Computed values

Calculations on orthorhombic Nb$_2$RhIr$_3$ in Cmmm, #65 with DFT-r2SCAN yield a plasma frequency of 4.05 eV, a rms Fermi velocity of 4.36 ×10⁵ m/s, a resistivity times mean free path of 14.6 ×10⁻¹⁶ Ω m², a lowest plasma frequency of 3.07 eV, a highest plasma frequency of 4.96 eV and a resistivity times mean free path along best axis of 9.72 ×10⁻¹⁶ Ω m². With DFT-r2SCAN, we obtain for hexagonal La$_2$O$_2$Se in P6$_3$/mmc, #194 (calculated at 300 K) a cubic forces at classical thermal displacements percent of harmonic of 15, a four phonon percent of heat carrying phonons scattering of 5 and a tunnelling percent of conductivity of 2. Calculations on orthorhombic SrNi$_2$Fe(PO$_4$)$_3$ in Imma, #74 (calculated at 600 K) with r2SCAN+U yield a frequency below which heat is carried in 100 nm grains (50%) of 75 cm-1 and a frequency below which heat is carried in 100 nm grains (90%) of 330 cm-1. With r2SCAN+rVV10, we obtain for TiN(001) on LaPO4(010) (monazite structure) a spacing of 2.05 Å. Calculations on Ir5RhSi4 in C2/m (+3.6% biaxial strain in the (001) plane) with DFT-HSE06 yield a theoretical band gap of 0.00 eV. With r2SCAN + spin-orbit coupling, we obtain for RaGa2Te4 in I422 a valence spin splitting of 0.00 meV and a conduction spin splitting of 0.00 meV. With DFT-r2SCAN, we obtain for wolframite-type MgWO$_4$ a hole mass (at 13° from the normal to the ab plane) of 2.3 m_e, a hole mass (along b) of 4.5 m_e and a hole mass (at 13° from a) of 4.8 m_e. With r2SCAN+U, we obtain for hexagonal PuTa$_4$O$_{11}$ in P6$_3$22, #182 an electrons per atom (filled shells, O 2p) of 4.9 and a band centre from the Fermi level (filled shells, O 2p) of -6.51 eV.